## BaCa2 (P63/mmc, no. 194)
r²SCAN results
cohesive energy: 2.01 eV/atom